First-principles data

Crystal; Space group; Case; Method; Remark; Result
PbTiO₃ (lead titanate); C2/c; Ti self-interstitial; r²SCAN with HSE06 band edges; further charges may be stable; emission width at 300 K (hole capture at charge +3) 0.62 eV
Ca2TiSnSi2O10; P-1; Pr on Ca's site; r²SCAN with HSE06 band edges; further charges may be stable; emission width at 300 K (hole capture at charge 0) 0.70 eV
calcium metagermanate perovskite; Pnma; Ge self-interstitial; r²SCAN with HSE06 band edges; further charges may be stable; emission width at 300 K (hole capture at charge +2) 0.71 eV
orthorhombic zirconium tungsten phosphate; -; F at the O position, crystallographic site 8d, x/a = 0.03, y/b = 0.17, z/c = 0.42; r²SCAN with HSE06 band edges; further charges may be stable; emission width at 300 K (hole capture at charge 0) 0.80 eV
scheelite-type yttrium orthovanadate; -; H at an interstitial site; r²SCAN with HSE06 band edges; -; emission width at 300 K (hole capture at charge 0) 0.67 eV
wurtzite aluminum antimonide; -; Sb self-interstitial; r²SCAN+rVV10 with HSE06 band edges; -; emission width at 300 K (hole capture at charge -1) 0.22 eV
Sr₃Ga₄O₉; P1̄; Mg at the Ga position, 2i site at (0.39, 0.17, 0.8); HSE06 hybrid DFT; further charges may be stable; emission width at 300 K (electron capture at charge 0) 0.70 eV
Li₂Ti₆O₁₃ (lithium hexatitanate); C2/m; H at an interstitial site; r²SCAN with HSE06 band edges; -; emission width at 300 K (hole capture at charge 0) 0.63 eV
Li₇NbO₆; R3; Li monovacancy, at (0.02, 0.73, 0.56) on the 9b Wyckoff position; r²SCAN with HSE06 band edges; "further charges may be stable; The perfect crystal gains by a distortion that a defect or a carrier set off in another calculation, so it is probably unstable at 0 K, and these numbers are for the undistorted form"; emission width at 300 K (electron capture at charge 0) 0.76 eV
Ba3CdTa2O9; P-3m1; O vacancy, site 6i at 0.18 0.82 0.69; r²SCAN with HSE06 band edges; further charges may be stable; emission width at 300 K (hole capture at charge 0) 0.68 eV
Ba(PF₆)F; P1̄; Na at the Ba position; r²SCAN with HSE06 band edges; further charges may be stable; emission width at 300 K (electron capture at charge 0) 1.02 eV
m-zirconia; -; C at the O position, atomic position 4e: 0.43, 0.17, 0.66; HSE06 hybrid DFT; further charges may be stable; emission width at 300 K (electron capture at charge +4) 0.78 eV
V₂O₅ (vanadium pentoxide); Pnma; Mo at the vanadium position, multiplicity 4, Wyckoff letter c, fractional position 0.37, 0.25, 0.02; r²SCAN+rVV10 with HSE06 band edges; -; emission width at 300 K (hole capture at charge 0) 0.39 eV
alpha-Bi2O2(SeO3); Aem2; Mg on Bi's site, site 4c at 0.38 0.25 0.47; r²SCAN+rVV10 with HSE06 band edges; further charges may be stable; emission width at 300 K (electron capture at charge 0) 0.66 eV
LiGaW₂O₈; P2/c; F at the O position, Wyckoff position 4g (0.37, 0.38, 0.43); r²SCAN with HSE06 band edges; -; emission width at 300 K (hole capture at charge 0) 0.66 eV
BaSe₃ (barium triselenide); P4̄2₁m; N at the Se position, multiplicity 2, Wyckoff letter c, fractional position 0, 0.5, 0.17; r²SCAN+rVV10 with HSE06 band edges; -; emission width at 300 K (hole capture at charge -1) 0.37 eV